Crystal; Space group; Method; Result
tetragonal Rh6FeMg5; P4/mmm; r2SCAN meta-GGA; "crystallographic density Dx 7.58 g/cm3; formation energy ΔEcp relative to the most competing phases 2 meV per atom; energy of cohesion 4.27 eV/atom; electronic density of states at the Fermi level N(EF) 0.37 per eV per atom"
cubic CdPbRb2Br6; Fm-3m; r2SCAN+rVV10; "density of states effective mass for electrons 0.70 m0; effective conduction band density of states (300 K) 1.5e+19 cm^-3; gap to the next-higher conduction band 2.56 eV; mh 0.56 m0; valence band DOS mass 1.6 m0; valence band effective density of states Nv at 300 K 5.2e+19 cm^-3"